Calculated properties

Formula; Space group; Functional; Separation of the spin-resolved valence band edges Ev↑ and Ev↓ [eV]; Magnitude of the conduction-band-edge exchange splitting [eV]; Renormalisation factor Z at the valence-band maximum; Quasiparticle renormalization factor Z at the CBM
AlCrO₆Rh; P4₂nm; GW (G₀W₀@HSE06); 0.70; 2.20; 0.68; 0.70